Computed values

C4H12CoN2O6S2 in P21/c was studied in r²SCAN+rVV10, where its energy above hull equals 177 meV/atom, its cohesive energy equals 4.21 eV/atom and its density equals 2.17 g/cm³.

Within r²SCAN, Ba2OsO5(OH) in Cm is found to have an energy above hull of 0.0 meV/atom, a cohesive energy of 5.19 eV/atom, a density of 6.43 g/cm³ and a formation energy with spin-orbit coupling of -2.036 eV/atom.